DFT results

CaBiO3 (calcium bismuth oxide) (R3, No. 146)
functional: r2SCAN + SOC
remark: The undoped crystal's own electrons and holes change the coefficient by 10 μV/K or more up to 10¹⁹ per cm³ at 900 K, and the second set's often at heavier doping and lower temperature too. Those values hang on the gap, and on giving electrons and holes the same relaxation time. r2SCAN usually makes a gap too narrow. HSE06 gives these bands a gap of 1.66 eV
undoped electrical conductivity over relaxation time along the a axis at 600 K: 0.00036 ×10¹⁸ per Ω m s
undoped electrical conductivity over relaxation time along the a axis at 900 K: 0.021 ×10¹⁸ per Ω m s
c-axis electrical conductivity per relaxation time σ/τ of the undoped material at 600 K: 0.00045 ×10¹⁸ per Ω m s
c-axis electrical conductivity per relaxation time σ/τ of the undoped material at 900 K: 0.026 ×10¹⁸ per Ω m s